{"compound": "SrCuSi", "space_group": "P6_3/mmc, no. 194", "method": "GGA-PBE", "mass per unit volume [g cm⁻³]": 4.33, "E_hull (compound itself excluded from the hull) [meV per atom]": -15, "atomisation energy per atom [eV/atom]": 3.58, "density of states at the Fermi energy [per eV per atom]": 0.72}
{"compound": "Yb6Ni3Al7O24", "space_group": "R-3c, no. 167", "method": "r2SCAN+U", "mass per unit volume [g cm⁻³]": 6.92, "E_hull (compound itself excluded from the hull) [meV per atom]": 37}
{"compound": "FeBe3", "space_group": "P4/mmm", "method": "r²SCAN", "mass per unit volume [g cm⁻³]": 4.08, "atomisation energy per atom [eV/atom]": 4.14, "density of states at the Fermi energy [per eV per atom]": 0.236}
{"compound": "ScBeSi", "space_group": "P-62m, no. 189", "method": "r²SCAN", "mass per unit volume [g cm⁻³]": 3.08, "atomisation energy per atom [eV/atom]": 4.60, "density of states at the Fermi energy [per eV per atom]": 0.57}
{"compound": "LiScSi2O6 clinopyroxene", "space_group": "C2/c, no. 15", "method": "GGA-PBE", "mass per unit volume [g cm⁻³]": 2.97, "E_hull (compound itself excluded from the hull) [meV per atom]": 1, "atomisation energy per atom [eV/atom]": 6.27}
{"compound": "NaLiBa4O2", "space_group": "I422", "method": "r2SCAN+rVV10", "mass per unit volume [g cm⁻³]": 3.01, "E_hull (compound itself excluded from the hull) [meV per atom]": 43, "atomisation energy per atom [eV/atom]": 3.57, "density of states at the Fermi energy [per eV per atom]": 0.68}
{"compound": "Be3GaAsTe3", "space_group": "R3m, no. 160", "method": "r²SCAN", "mass per unit volume [g cm⁻³]": 5.07, "E_hull (compound itself excluded from the hull) [meV per atom]": 9, "atomisation energy per atom [eV/atom]": 3.44}
{"compound": "NaTaN2", "space_group": "R-3m, no. 166", "method": "r²SCAN", "mass per unit volume [g cm⁻³]": 8.10, "atomisation energy per atom [eV/atom]": 5.77}
{"compound": "KMgGeP2", "space_group": "C2/m, no. 12", "method": "r2SCAN+rVV10", "mass per unit volume [g cm⁻³]": 2.79, "atomisation energy per atom [eV/atom]": 3.29}
{"compound": "Li3Cu4NiO8", "space_group": "C2/m, no. 12", "method": "r²SCAN", "mass per unit volume [g cm⁻³]": 5.31, "E_hull (compound itself excluded from the hull) [meV per atom]": 54, "atomisation energy per atom [eV/atom]": 4.16, "density of states at the Fermi energy [per eV per atom]": 0.13}
{"compound": "Ba2PI", "space_group": "P-3m1, no. 164", "method": "r2SCAN+rVV10", "mass per unit volume [g cm⁻³]": 4.54, "E_hull (compound itself excluded from the hull) [meV per atom]": 39, "atomisation energy per atom [eV/atom]": 4.03, "observed": "Ba2PI (anti-α-NaFeO2 type, R-3m): density = 4.48 g/cm³"}
{"compound": "RbMn2SbO", "space_group": "I4mm", "method": "r²SCAN", "mass per unit volume [g cm⁻³]": 4.81, "atomisation energy per atom [eV/atom]": 3.36, "density of states at the Fermi energy [per eV per atom]": 0.144}
{"compound": "TlCdICl2", "space_group": "Imma, no. 74", "method": "r2SCAN+rVV10", "mass per unit volume [g cm⁻³]": 5.62, "atomisation energy per atom [eV/atom]": 2.66}
{"compound": "Rb7Ag3W2O8", "space_group": "Cm, no. 8", "method": "r2SCAN+rVV10", "mass per unit volume [g cm⁻³]": 4.09, "E_hull (compound itself excluded from the hull) [meV per atom]": 184, "atomisation energy per atom [eV/atom]": 4.26}
{"compound": "CaCo2Si2", "space_group": "I4/mmm", "method": "GGA-PBEsol", "mass per unit volume [g cm⁻³]": 4.90, "density of states at the Fermi energy [per eV per atom]": 0.39}
{"compound": "PdGa2", "space_group": "Fm-3m, no. 225", "method": "r²SCAN", "mass per unit volume [g cm⁻³]": 7.87, "E_hull (compound itself excluded from the hull) [meV per atom]": 20, "atomisation energy per atom [eV/atom]": 3.70, "density of states at the Fermi energy [per eV per atom]": 0.35}
{"compound": "In2Te3", "space_group": "Cc", "method": "r2SCAN+rVV10", "mass per unit volume [g cm⁻³]": 5.66, "E_hull (compound itself excluded from the hull) [meV per atom]": -7, "atomisation energy per atom [eV/atom]": 2.98, "observed": "In2Te3 (F-43m): cohesive energy = 2.72 eV per atom (heats of formation); In2Te3 (β, sphalerite, F-43m): density = 5.73 g/cm³"}
{"compound": "CsTlTe", "space_group": "P6_3mc, no. 186", "method": "GGA-PBE", "mass per unit volume [g cm⁻³]": 5.36, "E_hull (compound itself excluded from the hull) [meV per atom]": -1, "atomisation energy per atom [eV/atom]": 2.38}
{"compound": "Bi2MnO3F3", "space_group": "P2_1, no. 4", "method": "r2SCAN+rVV10", "mass per unit volume [g cm⁻³]": 8.00}
{"compound": "Pd2CuIn", "space_group": "P-6m2, no. 187", "method": "r²SCAN", "mass per unit volume [g cm⁻³]": 10.17, "average nearest-neighbour interatomic distance [Å]": 2.634, "unit-cell edge length a [Å]": 3.016, "c [Å]": 8.110, "mean distance d_avg of the 12 nearest atoms from the Pd site [Å]": 2.845}
{"compound": "LiRuIn2", "space_group": "Fm-3m", "method": "GGA-PBE", "mass per unit volume [g cm⁻³]": 8.08, "E_hull (compound itself excluded from the hull) [meV per atom]": 55, "atomisation energy per atom [eV/atom]": 3.39, "density of states at the Fermi energy [per eV per atom]": 0.52}
{"compound": "Sr4MnO5", "space_group": "Pmmm, no. 47", "method": "GGA-PBE", "mass per unit volume [g cm⁻³]": 5.05, "E_hull (compound itself excluded from the hull) [meV per atom]": 9, "atomisation energy per atom [eV/atom]": 5.08, "density of states at the Fermi energy [per eV per atom]": 0.10}
{"compound": "K4Ca2Co9Ni4Sb", "space_group": "I4/mcm", "method": "r²SCAN", "mass per unit volume [g cm⁻³]": 4.53, "E_hull (compound itself excluded from the hull) [meV per atom]": 211, "atomisation energy per atom [eV/atom]": 3.53, "density of states at the Fermi energy [per eV per atom]": 0.75}
{"compound": "Fe(OH)Cl", "space_group": "Cmc2_1, no. 36", "method": "r²SCAN", "mass per unit volume [g cm⁻³]": 3.45, "E_hull (compound itself excluded from the hull) [meV per atom]": 56, "atomisation energy per atom [eV/atom]": 3.91}